Simulation summary

Within DFT (PBEsol), Ir4Ni2Pd3 in Immm is found to have a unit cell volume (Z = 2) of 242.3 Å³ and a volume per atom of 13.46 Å³.